First-principles data

When BaAl2PtAu in I4mm is calculated with DFT (r2SCAN), the resistivity from phonons at 300 K (in the basal plane) is 22.44 μΩ cm, the resistivity from phonons at 300 K (along c) is 84.12 μΩ cm, the electron-phonon coupling constant λ is 0.684 and the electrons' mean free path at 300 K is 4.585 nm.
We ran DFT (PBEsol) on Hf4AlC2Te in P-6m2 and found that its resistivity from phonons at 300 K (in the basal plane) is 12.18 μΩ cm, its resistivity from phonons at 300 K (along c) is 88.07 μΩ cm, its electron-phonon coupling constant λ is 0.153 and its electrons' mean free path at 300 K is 16.98 nm.
When Li3O in P-31m is calculated with DFT (PBEsol) (remark: doubtful), the resistivity from phonons at 300 K (in the basal plane) is 39.18 μΩ cm, the resistivity from phonons at 300 K (along c) is 58.86 μΩ cm, the electron-phonon coupling constant λ is 0.147 and the electrons' mean free path at 300 K is 15.42 nm.
When TiMoRu3Ir3 in P4mm is calculated with DFT (r2SCAN), the resistivity from phonons at 300 K (in the basal plane) is 16.71 μΩ cm, the resistivity from phonons at 300 K (along c) is 26.02 μΩ cm, the electron-phonon coupling constant λ is 0.569 and the electrons' mean free path at 300 K is 5.368 nm.
When tetragonal PtAg5 in P4/mmm, No. 123 is calculated with DFT (r2SCAN), the resistivity from phonons at 300 K (in the basal plane) is 2.799 μΩ cm, the resistivity from phonons at 300 K (along c) is 3.366 μΩ cm, the electron-phonon coupling constant λ is 0.156 and the electrons' mean free path at 300 K is 36.51 nm.
When trigonal HfTi3Ga2N2 in P3m1, No. 156 (constrained to the HfV3Ga2N2 lattice) is calculated with DFT (r2SCAN), the resistivity from phonons at 300 K (in the basal plane) is 15.55 μΩ cm, the resistivity from phonons at 300 K (along c) is 39.73 μΩ cm, the electron-phonon coupling constant λ is 0.270 and the electrons' mean free path at 300 K is 9.523 nm.
When BaSrPdSi in R3m is calculated with DFT (r2SCAN), the resistivity from phonons at 300 K (in the basal plane) is 40.37 μΩ cm, the resistivity from phonons at 300 K (along c) is 505.0 μΩ cm, the electron-phonon coupling constant λ is 0.332 and the electrons' mean free path at 300 K is 6.927 nm.